{"compound": "CuScSe2", "space_group": "#12", "method": "r²SCAN+SOC", "spin-orbit split-off energy [eV]": 0.26, "VB spin splitting [meV]": 0.00, "valence-band spin-splitting coefficient α [eV Å]": 0.00, "spin splitting of the conduction band [meV]": 0.00, "spin-splitting coefficient αCB [eV Å]": 0.00}
{"compound": "Ga2Te2S", "space_group": "#44", "method": "r²SCAN+SOC", "spin-orbit split-off energy [eV]": 0.56, "VB spin splitting [meV]": 7, "valence-band spin-splitting coefficient α [eV Å]": 0.35, "spin splitting of the conduction band [meV]": 18}
{"compound": "Ba2ZnTeO6", "space_group": "#225", "method": "r²SCAN+SOC", "spin-orbit split-off energy [eV]": 0.018, "VB spin splitting [meV]": 0.00, "valence-band spin-splitting coefficient α [eV Å]": 0.00, "spin splitting of the conduction band [meV]": 0.00, "spin-splitting coefficient αCB [eV Å]": 0.00}
{"compound": "half-Heusler HfRhAs", "method": "r²SCAN+SOC", "spin-orbit split-off energy [eV]": 0.048, "VB spin splitting [meV]": 12, "spin splitting of the conduction band [meV]": 0.00}
{"compound": "LaOBr", "space_group": "#129", "method": "r²SCAN+SOC", "spin-orbit split-off energy [eV]": 0.43, "VB spin splitting [meV]": 0.00, "valence-band spin-splitting coefficient α [eV Å]": 0.00, "spin splitting of the conduction band [meV]": 0.00, "spin-splitting coefficient αCB [eV Å]": 0.00}
{"compound": "Ag2MgSnSe4", "space_group": "I-4", "method": "r²SCAN+SOC", "spin-orbit split-off energy [eV]": 0.20, "VB spin splitting [meV]": 11, "valence-band spin-splitting coefficient α [eV Å]": 0.24, "spin splitting of the conduction band [meV]": 0.00}